According to r²SCAN, wulfenite (PbMoO4) has a conventional cell volume (Z = 4) of 359.0 Å³.
According to r²SCAN+U, Rb2Co2O5 (R-3m) has a conventional cell volume (hexagonal axes) of 600.2 Å³ and a number of atoms in the cell of 27.
At the N12 level, Y2Ir2Co (Immm) shows a conventional cell volume of 187.7 Å³ and a number of atoms in the cell of 10.
At the GGA-PBEsol level, AgIn2Sn2 (Fmm2) shows a conventional cell volume of 480.0 Å³ and a number of formula units Z of 4.
According to r²SCAN, AgNiIn2Bi2 (F222) has a conventional cell volume of 543.2 Å³ and a number of atoms in the cell of 24.
According to r²SCAN, LaIr2Ge2 (P4/nmm) has a conventional cell volume of 187.8 Å³ and a number of formula units Z of 2.
According to PET-MAD-S 1.6 (machine-learned potential), KLuSe2 (P-3m1) has a conventional cell volume of 112.6 Å³ and a number of formula units Z of 1.
At the r²SCAN+rVV10 level, RbAg2AsS4 (I-42m) shows a conventional cell volume (16 atoms) of 380.3 Å³ and a volume per atom of 23.77 Å³.
At the r²SCAN+rVV10 level, NaAsF6 (R-3) shows a conventional cell volume (hexagonal axes) of 305.5 Å³ and a number of formula units Z of 3.
According to DFT-LDA, Sc2O2Se (I-4m2) has a conventional cell volume (10 atoms) of 154.1 Å³.
At the r²SCAN+D3(BJ)+SOC level, InGa3AlAs5 (R3m) shows a conventional cell volume (hexagonal axes) of 706.4 Å³ and a number of formula units Z of 3.
According to DFT-LDA, Mg2CdZnTe3Se (Pmm2) has a conventional cell volume (8 atoms) of 238.8 Å³.
At the optB86b-vdW level, Hf4Al2CN (P-3m1) shows a conventional cell volume (8 atoms) of 128.2 Å³.
According to GGA-PBEsol, defect chalcopyrite CdAl2S4 (I-4) has a conventional cell volume of 309.4 Å³ and a number of formula units Z of 2.
At the rVV10 level, SnV2S2Se4 (C2/m) shows a conventional cell volume of 389.8 Å³ and a number of formula units Z of 2.
At the BEEF-vdW level, VTiSiC3 (P3m1) shows a conventional cell volume (6 atoms) of 70.51 Å³.
At the TPSS level, NbRuCuAl (F-43m) shows a conventional cell volume (Z = 4) of 231.0 Å³.
At the r²SCAN level, K2NiF4-type Ba2RuO4 shows a conventional cell volume of 214.2 Å³ and a number of formula units Z of 2.
At the GGA-PBEsol level, ordered CuS0.5Se0.5 (P3m1) shows a conventional cell volume (12 atoms) of 211.5 Å³.
At the DFT-LDA level, SnS2 (R-3m) shows a conventional cell volume (hexagonal axes) of 201.3 Å³ and a number of atoms in the cell of 9.
According to vdW-DF3-opt2, LiNd2Te8Se2 (P-4m2) has a conventional cell volume of 381.9 Å³, a number of atoms in the cell of 13 and a volume per atom of 29.38 Å³.
At the GGA-PBEsol level, Nb3MoN3 (Immm) shows a conventional cell volume (14 atoms) of 159.3 Å³.
At the rev-vdW-DF2 level, ordered ZrSe0.5Te1.5 (Pm) shows a conventional cell volume (6 atoms) of 172.9 Å³ and a volume per atom of 28.82 Å³.
At the DFT-LDA level, L12 ScAl3 (Pm-3m) shows a conventional cell volume of 65.39 Å³ and a number of formula units Z of 1.